compound & space group & method & G-modulus [GPa] & Young's modulus [GPa] & transverse contraction ratio & mass density [g/cm³] & bulk modulus [GPa] & elastic anisotropy index Aᵁ \\
\hline
Cs5Cd2Tl11 & Amm2 & DFT (r2SCAN) & 7.6 & 19.2 & 0.26 & 7.39 & 13.1 & 0.47 \\
LiTa3O8 & P21/c & DFT (r2SCAN) & 70.8 & 178 & 0.25 & 8.20 & 120 & 0.12 \\